Simulation summary

We ran DFT-LDA on BiTl2FeO6 (space group R3, no. 146) (remark: not the ground state) and found that its net moment is 4.89 μB/formula unit.

We ran r²SCAN on Ca2CdIrO6 (space group R-3) and found that its total magnetic moment is 0.00 μB/formula unit.

When spinel trihafnium tetranitride is calculated with r2SCANh, the total spin moment is 0.00 μB per formula unit.

When ThCu2 (space group P6/mmm, no. 191) is calculated with r2SCAN+rVV10, the total magnetic moment per formula unit is 0.00 μB.

We ran GGA-PBE on CsTl4Br5 (space group P4/m) and found that its total magnetic moment per formula unit is 0.00 μB.

When Ta2MoTe6 (space group Cm, no. 8) is calculated with r2SCAN+rVV10, the net moment is 0.00 μB/formula unit.

We ran PBEsol+U on Mn2GeS4 (space group I-42m, no. 121) and found that its total magnetic moment is 0.00 μB per formula unit.

We ran r2SCAN+rVV10 on CsTlGe2I6 (space group R3, no. 146) and found that its net moment is 0.00 μB/formula unit.

When Ta6ReAu (space group Pm-3, no. 200) is calculated with r²SCAN, the total magnetic moment is 0.00 μB/formula unit.

We ran r2SCAN+rVV10 on Na2CuBe3P3 (space group Cm, no. 8) and found that its total spin moment is 0.00 μB per formula unit.

We ran r²SCAN on NaOsO3 (space group P21/m) and found that its total magnetic moment is 0.00 μB/formula unit.

We ran r2SCAN+rVV10 on Zr2Au3 (space group P4/nmm) (remark: the magnetic order is undecided) and found that its magnetic moment per formula unit is 0.23 μB.

We ran HSE on CaCrF6 (space group R-3) (remark: doubtful: it relaxed to a cell whose proportions differ from the given one's by over 8%) and found that its total spin moment is 2.0 μB/formula unit.

When Co5O8 (space group P-3m1) is calculated with r2SCAN+U+rVV10 (remark: the magnetic order is undecided), the total magnetization is 0.33 μB per formula unit.

We ran r2SCAN+rVV10 on Pb3O2(SO4) (space group P21/m) and found that its magnetic moment is 0.00 μB per formula unit.

When SbOF3 (space group Cmc21) is calculated with r2SCAN+rVV10, the magnetic moment is 0.00 μB/formula unit.

When MnSeTe (space group P21/c, no. 14) is calculated with GGA-PBEsol (remark: another spin order may be lower), the net magnetic moment per f.u. is 0.94 μ_B.

When Al2VO4(PO4) (space group P3221, no. 154) is calculated with r2SCAN+U, the net moment per formula unit is 0.00 μB.

We ran r²SCAN on BaY2Mn2O7 (space group I4/mmm) (remark: another spin order may be lower) and found that its magnetic moment is 8.00 μB/formula unit.

When vanadium difluoride (space group Pbcn, no. 60) is calculated with HSE, the magnetic moment per formula unit is 0.00 μB.

When CaScMg (space group P4/nmm, no. 129) is calculated with r²SCAN, the magnetic moment is 0.00 μB per formula unit.

We ran r²SCAN on Ta4CoZn (space group P4/mcc, no. 124) and found that its magnetic moment is 0.00 μB/formula unit.

When Mn3AuZn4 (space group Cmmm, no. 65) is calculated with DFT-LDA (remark: another spin order may be lower), the net moment is 8.14 μB/formula unit.

We ran DFT-LDA on Fe2Pt3Co3 (space group P4mm) (remark: another spin order may be lower) and found that its magnetic moment per formula unit is 11.13 μB.

When Zr2Cr3Mn (space group C2/m, no. 12) is calculated with r²SCAN, the net moment per formula unit is 0.02 μB.

When Nb2Ru7Co (space group P3m1, no. 156) is calculated with HSEsol (remark: another spin order may be lower), the total magnetic moment is 2.13 μB per formula unit.

We ran rev-vdW-DF2 on SrAlSi (space group P-6m2) and found that its magnetic moment is 0.00 μB/formula unit.

We ran r²SCAN on Ca2Mn3O5 (space group Cmmm, no. 65) (remark: another spin order may be lower) and found that its magnetic moment per formula unit is 12.35 μB.

When MnIrPtAu (space group Pmmm, no. 47) is calculated with r2SCAN+SOC (remark: not the ground state), the magnetic moment is 4.47 μB per formula unit.

We ran GGA-PBE on Mg2U2N5 (space group Cmmm, no. 65) and found that its magnetic moment is 1.00 μB per formula unit.

We ran DFT-LDA on gadolinium hexaboride (space group Pm-3m, no. 221) (remark: other calculations of this phase find no net moment) and found that its net moment per formula unit is 6.71 μB.

When D03 Fe3Co is calculated with DFT-LDA, the total magnetic moment is 9.56 μB/formula unit.